Simulation summary

We ran r2SCAN+U on ZnFe(O2)F5 (Imma, no. 74) and found that its elastic stiffness constant C44 is 13.7 GPa, its elastic stiffness constant C55 is 15.7 GPa and its elastic stiffness constant C66 is 42.3 GPa.
We ran r2SCAN+rVV10 on Ba8As3P2 (P2/m, no. 10) and found that its elastic stiffness constant C11 is 31.4 GPa, its elastic stiffness constant C12 is 16.2 GPa, its elastic stiffness constant C13 is 16.4 GPa, its elastic stiffness constant C22 is 40.0 GPa, its elastic stiffness constant C23 is 18.7 GPa and its elastic stiffness constant C33 is 23.1 GPa.
We ran r2SCAN+rVV10 on C8H20Br4N2Pb (P21/c) and found that its elastic stiffness constant C44 is 8.2 GPa, its elastic stiffness constant C55 is 6.3 GPa, its elastic stiffness constant C66 is 3.5 GPa, its elastic stiffness constant C15 is -2.5 GPa, its elastic stiffness constant C25 is -4.1 GPa and its elastic stiffness constant C35 is -1.9 GPa.
When SrBi5O9 (P1, no. 1) is calculated with r2SCAN+rVV10, the elastic stiffness constant C45 is 3.2 GPa, the elastic stiffness constant C46 is 0.5 GPa and the elastic stiffness constant C56 is -3.6 GPa.
When La2CuInS5 (Cmc2_1, no. 36) is calculated with r2SCAN, the elastic stiffness constant C11 is 150 GPa, the elastic stiffness constant C12 is 60.5 GPa, the elastic stiffness constant C13 is 52.8 GPa, the elastic stiffness constant C22 is 153 GPa, the elastic stiffness constant C23 is 55.6 GPa and the elastic stiffness constant C33 is 122 GPa.
When antiperovskite Ca3BiN is calculated with r2SCAN, the elastic stiffness constant C11 is 126 GPa, the elastic stiffness constant C12 is 26.3 GPa and the elastic stiffness constant C44 is 53.3 GPa.
When Ca3PtZn3 (C2/m, no. 12) is calculated with r2SCAN, the elastic stiffness constant C46 is 2.5 GPa.
When Ba3Mn2WO9 (P-3m1, no. 164) is calculated with r2SCAN+U, the elastic stiffness constant C11 is 262 GPa, the elastic stiffness constant C12 is 92.2 GPa, the elastic stiffness constant C13 is 74.1 GPa, the elastic stiffness constant C33 is 281 GPa, the elastic stiffness constant C44 is 65.6 GPa and the elastic stiffness constant C14 is 25.6 GPa.
When Ir2ZnB (Cmcm) is calculated with r2SCAN, the elastic stiffness constant C44 is 110 GPa, the elastic stiffness constant C55 is 90.0 GPa and the elastic stiffness constant C66 is 96.8 GPa.
We ran r2SCAN on MgAg5Zn (P4/mmm, no. 123) and found that its elastic stiffness constant C11 is 101 GPa, its elastic stiffness constant C12 is 77.2 GPa, its elastic stiffness constant C13 is 76.8 GPa, its elastic stiffness constant C33 is 99.1 GPa, its elastic stiffness constant C44 is 31.5 GPa and its elastic stiffness constant C66 is 23.6 GPa.
When Y2Ni2Pd (Immm, no. 71) is calculated with r2SCAN, the elastic stiffness constant C44 is 15.4 GPa, the elastic stiffness constant C55 is 30.0 GPa and the elastic stiffness constant C66 is 46.4 GPa.
When Sc7SiS5 (Cmcm) is calculated with r2SCAN, the elastic stiffness constant C11 is 168 GPa, the elastic stiffness constant C12 is 76.1 GPa, the elastic stiffness constant C13 is 56.9 GPa, the elastic stiffness constant C22 is 152 GPa, the elastic stiffness constant C23 is 69.3 GPa and the elastic stiffness constant C33 is 179 GPa.
We ran r2SCAN on Ca2Rh2Ga3Sn (Cm, no. 8) and found that its elastic stiffness constant C46 is 4.0 GPa.
When AgScV2O7 (C2, no. 5) is calculated with r2SCAN, the elastic stiffness constant C11 is 156 GPa, the elastic stiffness constant C12 is 70.3 GPa, the elastic stiffness constant C13 is 84.6 GPa, the elastic stiffness constant C22 is 105 GPa, the elastic stiffness constant C23 is 82.0 GPa and the elastic stiffness constant C33 is 157 GPa.
We ran r2SCAN+rVV10 on Ba8Pt3Au (R-3m, no. 166) and found that its elastic stiffness constant C11 is 33.5 GPa, its elastic stiffness constant C12 is 13.1 GPa, its elastic stiffness constant C13 is 9.1 GPa, its elastic stiffness constant C33 is 16.3 GPa, its elastic stiffness constant C44 is 4.1 GPa and its elastic stiffness constant C14 is 1.5 GPa.
We ran r2SCAN on AgAl5Se8 (C2, no. 5) and found that its elastic stiffness constant C46 is 0.1 GPa.